First-principles data

EAM (force field) gives W6Ni7 (space group R-3m) (remark: without LO-TO splitting) an ω_max(Γ) of 382 cm⁻¹.

PBEsol+U predicts that CrSbF6 (space group No. 148) has a total magnetic moment per atom of 0.4 μB/atom.

anisotropic Eliashberg theory in r2SCAN predicts that TiNbAlC (space group P-3m1) has a r2SCAN superconducting critical temperature from the anisotropic Eliashberg equations with any spin–orbit coupling (SOC) correction applied of 0.0 K.

r2SCAN meta-GGA predicts that Fe2NiCu (space group P4mm) has a hyperbolic bandwidth of 0.00 eV and an average interband ε₂ between 800 and 2500 nm of 32.

Experiment gives Ge2N2O (phase not stated) a refractive index of 1.8 (film, GeO2 layer nitrided by long ammonia anneal). DFT (PBEsol) predicts that Ge2N2O (space group No. 36) (+2% uniaxial strain along [010]) has a frequency of the lowest Γ-point optical mode (negative values denote imaginary frequencies) of 137.0 cm⁻¹, a mean electronic dielectric constant ε_∞ of 4.159 and a n_avg (long-wavelength limit, mean over directions) of 2.039.

r2SCAN meta-GGA gives FeCo2Zn (space group P4/mmm) a shortest Co–Zn distance of 2.47 Å and a shortest Fe–Co distance of 2.47 Å.

r2SCAN+rVV10 predicts that the face-centered cubic Au(111)/hexagonal Ti2AlC(0001) interface has a W_sep of 4.30 J/m², a shortest interatomic distance across the interface of 2.65 Å and a contact potential difference (CPD) of 0.42 eV.

r2SCAN meta-GGA gives LaSi3N5 (space group No. 19) a mass-specific heat capacity at room temperature of 0.467 kJ/(kg K).

r2SCAN meta-GGA gives intermetallic Zr2NbZn (space group No. 123) an interband part of Im ε(ω) at a photon energy of 3 eV of 17 and an interband part of Im ε(ω) at a photon energy of 5 eV of 11.

optB88-vdW gives a neutral W antisite on the Nb site in tantalum niobium tungsten sulfide (TaNb2WS8) (space group No. 44) (24-atom cell, from the pure elements) (remark: doubtful: it includes the strain energy of another functional's geometry) an E_f of 0.6 eV.

r2SCAN meta-GGA gives La2MgIr4Ge3 (space group P-4m2) an interband part of Im ε(ω) at a photon energy of 0.5 eV of 30, an interband part of Im ε(ω) at a photon energy of 0.75 eV of 31, an interband part of Im ε(ω) at a photon energy of 1 eV of 25, an interband part of Im ε(ω) at a photon energy of 1.25 eV of 21, an interband part of Im ε(ω) at a photon energy of 1.5 eV of 18 and an interband part of Im ε(ω) at a photon energy of 2 eV of 16.

DFT (PBEsol) gives Rb2GeF2Cl4 (space group No. 12) a frequency of the lowest Γ-point optical mode (negative values denote imaginary frequencies) of -31.21 cm⁻¹, a mean electronic dielectric constant ε_∞ of 2.578 and a n_avg (long-wavelength limit, mean over directions) of 1.605.